Computed values

CuNiIrS4 [Imma], neutral Ni-on-Ir antisite, 28-atom cell, from the pure elements / AM05 (remark: doubtful: it includes the strain energy of another functional's geometry) / E_f 0.22 eV
ZrIr3B4 [P63/m, No. 176], neutral Zr vacancy (V_Zr), at the Zr-rich extreme / r²SCAN / E_f 2.39 eV
SnSi2N4 [Cc], neutral Li interstitial, 28-atom cell, from the pure elements / MACE-MPA-0 (machine-learned potential) / E_f -0.07 eV
Pd14ZnAs [Amm2, No. 38], neutral Zn-on-Pd antisite (Zn_Pd) (site 1 of 7), supercell size: 32 atoms, reference: pure elements / HSE06 (remark: doubtful: it includes the strain energy of another functional's geometry) / E_f -1.77 eV